{"formula": "InGaS₂Se", "sg": "Cmc2₁, no. 36", "case": "-2.25% uniaxial strain along [010]", "xc": "rVV10", "volume [Å³ per atom]": 23.9}
{"formula": "UCo₂Ga", "sg": "P2₁/m, no. 11", "xc": "DFT-r2SCAN", "magnetic moment [μB per atom]": 0.00}
{"formula": "PdBrCl₃", "sg": "P1, no. 1", "xc": "r2SCAN+rVV10", "calculated band gap [eV]": 0.60}
{"formula": "CaYIr₄", "sg": "F4̄3m, no. 216", "case": "+3% biaxial strain in the (001) plane, other dimensions held", "xc": "OFR2", "density of states within about 0.2 eV of the Fermi level [states/eV per atom]": 0.915, "energy relative to the unstrained cell [meV/atom]": 39.41, "mean in-plane stress, positive in tension [GPa]": 11.42}
{"formula": "W₃Mo₂Cr", "sg": "Cmmm, no. 65", "xc": "DFT-r2SCAN", "site moments (Cr) [μB]": 0.28}
{"formula": "HfWNbC₃", "sg": "I4mm, no. 107", "xc": "DFT-PBEsol", "volume [Å³ per atom]": 11.1}
{"formula": "NaTlZrCl₆", "sg": "P3̄1c, no. 163", "xc": "r2SCAN+rVV10", "electron effective mass [electron masses]": 1.80}
{"formula": "Ti₂Pt₂InAl", "sg": "P6̄m2, no. 187", "xc": "DFT-r2SCAN", "states at the Fermi level per eV per atom of its element (Ti 3d)": 1.07, "states at the Fermi level per eV per atom of its element (Pt 5d)": 0.21, "states at the Fermi level per eV per atom of its element (In 5s)": 0.019, "states at the Fermi level per eV per atom of its element (In 5p)": 0.22, "states at the Fermi level per eV per atom of its element (Al 3p)": 0.24}
{"formula": "VZnHgGa", "sg": "Pmmm, no. 47", "xc": "r2SCAN+rVV10", "density of states within about 0.4 eV of the Fermi level [states/eV per atom]": 0.456}
{"formula": "V₃WIr₄", "sg": "Cmmm, no. 65", "xc": "DFT-r2SCAN", "bulk modulus [GPa]": 306}
{"formula": "Rb2CuF6", "sg": "I4/mmm", "xc": "DFT-r2SCAN", "energy above hull [meV/atom]": 0.0, "cohesive energy [eV/atom]": 3.40, "density [g/cm³]": 3.86}
{"formula": "YNi3Sn2", "sg": "P-62m", "xc": "DFT-r2SCAN", "mean Bader basin volume (Y) [Å³]": 15.8, "mean Bader basin volume (Ni) [Å³]": 15.2, "mean Bader basin volume (Sn) [Å³]": 21.1}